Computed values

DFT-r2SCAN predicts that BePbN₂ (I4̄2d) has a conventional cell volume (Z = 4) of 190.0 Å³.
r2SCAN+rVV10 predicts that Tl2NdSmS4 (P2/m) has a volume of the conventional unit cell (Z = 1) of 217.8 Å³.
r2SCAN+rVV10 predicts that Na₆Sn₂Se₇ (C2/c) has a unit cell volume (Z = 4) of 1645 Å³.
r2SCAN+rVV10 predicts that Ca₂TeS (R3̄m) has a unit-cell volume (hexagonal axes) of 325.6 Å³ and a number of formula units Z of 3.
DFT-PBE predicts that Co3GaSnS2 (R3m) has a volume of the unit cell (hexagonal axes) of 626.6 Å³, a number of atoms in the cell of 42 and a volume per atom of 14.92 Å³.
DFT-PBEsol predicts that LiBiS₂ (Amm2) has a unit cell volume (Z = 2) of 175.9 Å³ and a volume per atom of 21.98 Å³.
DFT-r2SCAN predicts that YBeB₂ (Pbam) has a conventional cell volume of 205.9 Å³ and a number of atoms in the cell of 16.
PET-OMAD-S (machine-learned potential) predicts that BaCaCu₂As₂ (P3̄m1) has a cell volume of 130.0 Å³ and a number of atoms in the cell of 6.
DFT-r2SCAN gives Pb(HF2)2 (Fddd) a conventional cell volume of 725.2 Å³ and a number of formula units Z of 8.
DFT-r2SCAN predicts that Sc₃Zr₂In₃ (Immm) has a volume of the conventional unit cell of 360.8 Å³, a number of atoms in the cell of 16 and a volume per atom of 22.55 Å³.
DFT-r2SCAN predicts that MoCoGa (F4̄3m) has a volume of the unit cell of 173.9 Å³ and a number of atoms in the cell of 12.
DFT-PBE gives ordered GeS₀.₇₅Se₁.₂₅ (C2) a unit cell volume of 674.0 Å³, a number of atoms in the cell of 24 and a volume per atom of 28.08 Å³.
DFT-HSE06 gives Ti₃NbAl₂C₂ (P3m1) a volume of the conventional unit cell (Z = 1) of 110.7 Å³.
DFT-r2SCAN gives Tl₃SbS₃ (R3m) a volume of the unit cell (hexagonal axes, Z = 3) of 609.4 Å³.
r2SCAN+rVV10 gives VNbC₂ (Pmm2) a unit cell volume (Z = 1) of 41.53 Å³.
DFT-r2SCAN predicts that KAlO2 (I-42d) has a conventional cell volume (Z = 4) of 229.7 Å³ and a volume per atom of 14.36 Å³.
r2SCAN+rVV10 predicts that PbSb₄Te₇ (P3̄m1) has a unit cell volume of 395.4 Å³ and a number of formula units Z of 1.
MACE-MPA-0 (machine-learned potential) predicts that Ba₃P₂O₈ (R3̄m) has a unit cell volume (hexagonal axes, 39 atoms) of 593.8 Å³ and a volume per atom of 15.22 Å³.
AM05 gives HfPdHg2 (P4/mmm) a unit cell volume of 74.14 Å³ and a number of formula units Z of 1.
PET-MAD-S 1.6+D3(BJ) (machine-learned potential) predicts that RaAl2Br6 (R3) has a volume of the unit cell (hexagonal axes) of 956.4 Å³, a number of formula units Z of 3 and a volume per atom of 35.42 Å³.
DFT-PBEsol gives Nb₃C₂P (P6₃/mmc) a unit cell volume of 149.6 Å³ and a number of formula units Z of 2.
AM05 gives β-GeS2 (P21/c) (remark: it relaxed far from the starting structure) a unit-cell volume (48 atoms) of 1969 Å³.
DFT-PBEsol predicts that NaMg₂InSeS₃ (Cm) has a unit cell volume of 403.4 Å³ and a number of atoms in the cell of 16.
MACE-MPA-0 (machine-learned potential) predicts that NbFe₂In (Fm3̄m) has a unit cell volume of 238.7 Å³ and a number of formula units Z of 4.
DFT-PBEsol gives Ta4RuAu (P4/mmm) a unit cell volume of 101.8 Å³ and a number of formula units Z of 1.
PET-MAD-S 1.6 (machine-learned potential) predicts that ordered Zr₀.₅Ti₀.₅N (R3̄m) has a volume of the conventional unit cell (hexagonal axes) of 130.2 Å³ and a number of atoms in the cell of 12.
PET-OMat-S (machine-learned potential) predicts that Hf₄InGaN₂ (P6̄m2) has a conventional cell volume of 130.1 Å³, a number of formula units Z of 1 and a volume per atom of 16.27 Å³.
GFN1-xTB (tight binding) predicts that In5P4Sb (I-4m2) has a volume of the unit cell (20 atoms) of 558.9 Å³.
DFT-PBEsol predicts that KS (P6₃/mmc) has a unit cell volume of 233.4 Å³ and a number of atoms in the cell of 8.
GAM gives TiZrC (P3m1) a cell volume V (3 atoms) of 45.53 Å³.
MACE-MPA-0 (machine-learned potential) predicts that ZrOs₃B₂ (P6/mmm) has a unit cell volume (Z = 1) of 77.78 Å³.
TM predicts that La₃Sb₂Se (P3̄m1) has a unit cell volume of 191.7 Å³ and a number of formula units Z of 1.